{"compound": "HfScSr2As4", "space_group": "P2/m, monoclinic", "method": "r²SCAN+rVV10", "remark": "metallic, and in good metals electrons carry most of the heat", "B/G ratio": 1.86, "longitudinal sound velocity [km/s]": 4.53, "shear sound velocity [km/s]": 2.54, "average sound velocity [km/s]": 2.82, "Θ_D [K]": 289, "theoretical minimum κ_L [W/mK]": 0.63}